First-principles data

Compound & Space group & Functional & C11 [GPa] & C12 [GPa] & C13 [GPa] & C22 [GPa] & C23 [GPa] & C33 [GPa] \\
\hline
Cs2NaAlSb2 & Ibam, No. 72 & r²SCAN+rVV10 & 37.9 & 12.4 & 4.7 & 31.7 & 12.2 & 46.3 \\